Calculations on ordered W0.5Mo0.5O2 (P-6m2, #187) with PET-MAD-S 1.6+D3(BJ) (machine-learned potential) yield a lowest Γ-point phonon frequency excluding acoustic modes (imaginary reported as negative) of 23.73 1/cm. With DFT-PBEsol, we obtain for diamond (C) (uniaxial strain ∥ [001]: +1.6%) a lowest Γ-point phonon frequency excluding acoustic modes (imaginary reported as negative) of 1287 1/cm, a lattice thermal conductivity (κ_xx + κ_yy + κ_zz)/3 at 300 K of 2226 W/mK, a phonon thermal conductivity perpendicular to the c-axis at 300 K of 2225 W/mK, a κ_ph ∥ c at 300 K of 2228 W/mK and a directionally averaged lattice thermal conductivity at 300 K without isotope scattering of 3083 W/mK. Measurements on unstrained C (diamond, Fd-3m) find a thermal conductivity of 19.5 W/(cm K) (polycrystal, 298 K, CVD, 0.5 mm thick, 30 um grains, steady-state heat flow), a thermal conductivity of 21 W/(cm K), or 2100 W/(m K) and a thermal conductivity of 2000 W/(m K) (type I).